DFT results

Task: estimate the Slack's formula on r²SCAN's elastic constants result for rhombohedral O3 Ti1 V1 [R3c].
Answer: lattice thermal conductivity at 300 K from the Slack model 10.9 W m-1 K-1

Task: estimate the Slack's formula on r²SCAN+U's elastic constants result for monoclinic Mn2 O5 V1 [C2/c].
Answer: lattice thermal conductivity at 300 K from the Slack model 5.7 W m-1 K-1